Simulation summary

At the r2SCAN level, Y2AlSi (No. 38) shows a free-carrier plasma frequency of 2.39 eV, a root-mean-square Fermi velocity of 3.97 ×10⁵ m/s, a ρ_0λ product of 36.4 ×10⁻¹⁶ Ω m², an ω_p,min of 0.98 eV, a largest principal value of ω_p of 3.84 eV and a resistivity–mean free path product along the best axis of 14.6 ×10⁻¹⁶ Ω m².
According to r2SCAN+rVV10 shifted to the HSE06 gap, C18H32CdN6O8 (No. 5) has a long-wavelength limit of the optical refractive index n_∞ of 1.57, a clamped-ion dielectric permittivity ε(∞) of 2.48, a n at 589 nm of 1.59, a long-wavelength birefringence of 0.051, an optical birefringence at 589 nm of 0.052 and an Abbe no. of 54.
At the r2SCAN+rVV10 with HSE06 band edges level, As on P's site in In2AsP (P-4m2) (in the growth that favours it most) shows a charge-state 0 formation energy (E_F at the VB maximum) of -0.04 eV.
At the r2SCAN level, ordered Ba0.5Sr0.5Sn2 (No. 10) shows an elastic shear modulus of 21.8 GPa, an elastic modulus of 54.8 GPa, a negative ratio of transverse to axial strain of 0.26, a density ρ of 5.61 g/cc, a bulk modulus of 36.7 GPa and an elastic anisotropy index Aᵁ of 1.8.
At the r2SCAN level, CsTlIrF6 (No. 149) shows a m_h* (ab plane) of 5.3 mₑ.
At the r2SCAN level, Cu2Au (No. 63) shows a density of states at the Fermi level with spin-orbit coupling of 0.30 per eV per atom.
According to r2SCAN, BaAg4S3 (No. 63) has a d_NN(Ag–S) of 2.48 Å and a d_NN(Ba–S) of 3.22 Å.
At the r2SCAN+rVV10 level, amorphous Ge35Sb31Se25S9 (remark: a learned potential made the glass; this method failed its lab check; its conductivities tend to be low) shows a thermal conductivity at 300 K from Allen-Feldman theory of 0.174 W/m·K and a thermal diffusivity at 300 K of 0.124 mm²/s.
According to r2SCAN, Zr–Y–Cu glass (36 at.% Zr, 33 at.% Y and 31 at.% Cu) (remark: a learned potential made the glass) has a density ρ of 6.022 g/cc, a mean coordination number ⟨r⟩ of 12.063, a mean bond length of 3.165 Å and an energy of formation ΔE_f of 0.002 eV per atom.
At the r2SCAN+rVV10 with HSE06 band edges level, a vacancy on the In sublattice in CuAu-I ordered In0.5Ga0.5As (optimal growth conditions for forming the defect) shows a ΔH_f (E_F = E_VBM + E_g/2) of 2.66 eV.
According to r2SCAN, NiRh2 (No. 63) has a ⟨μ_spin(Ni)⟩ including induced moments of 0.89 Bohr magnetons.
According to r2SCAN, Na3MoN3 (Cc) has a C44 of 32.4 GPa, a C55 of 29.0 GPa, a C66 of 36.4 GPa, a C15 of -7.6 GPa, a C25 of 2.2 GPa and a C35 of 3.5 GPa.
According to PBEsol, Cd3In (Pm-3m) (+0.8% biaxial strain in the (001) plane) has a lowest q = 0 optical phonon frequency ν_opt (minus sign if imaginary) of 58.84 cm^-1.
At the Boltzmann equation in r2SCAN level, CsMgScS3 (No. 63) shows a ratio of coherence conductivity κ_c to total lattice thermal conductivity κ_L at 300 K (BTE with the r2SCAN functional) of 7.00 %, a κ_ph anisotropy ratio (max/min, 300 K, r2SCAN-BTE) of 3.53, a smallest principal value of the lattice thermal conductivity tensor at 300 K from the Boltzmann transport equation with r²SCAN of 0.91 W/m·K, a mean ratio of phonon line width to phonon frequency at 300 K (DFT-BTE, r2SCAN) of 2.50 %, a r2SCAN BTE lattice thermal conductivity at 300 K, averaged over x, y and z of 2.23 W/m·K and an isotropically averaged lattice contribution to the thermal conductivity for a crystallite size of 20 nm at 300 K (DFT, r2SCAN) of 1.4 W/m·K.
According to r2SCAN, Ti2Ir5Si (No. 55) (remark: metallic, and in good metals electrons carry most of the heat) has a ratio of bulk modulus to shear modulus of 1.95, a longitudinal speed of sound of 5.56 km/s, a sound velocity v_T (shear mode) of 3.07 km/s, an average sound speed v_avg of 3.42 km/s, a Debye temperature of 422 K and a minimal lattice thermal conductivity (k_min) of 1.1 W/m·K.
At the PET-OMat-S (machine-learned potential) level, Ga2Al4As3Bi3 (P3m1) shows a heat of formation of -0.1 eV per atom.